Calculated properties

HSE gives In<sub>6</sub>S<sub>2</sub>OSe<sub>6</sub> (Imm2) a volume of 29.0 Å³ per atom.